Simulation summary

Task: estimate the r2SCAN+U result for InFeSrO4 (No. 160).
Answer: total magnetic moment 0.00 μB/formula unit

Q: What does GGA-PBEsol give for Co9B2Ge4 (I-42m)?
A: The magnetic moment per formula unit is 4.15 μB.

Task: estimate the r²SCAN result for B2C18O4F12 (No. 14).
Answer: magnetic moment 0.00 μB per formula unit

Task: estimate the r2SCAN+rVV10 result for Pb2HgSe3 (R3m).
Answer: net moment 0.00 μB/formula unit